crystal; symmetry; functional; degree of flatness of the equilibrium particle shape
trigonal BaLa4Ti4O15; P3c1, #158; r²SCAN; 1.05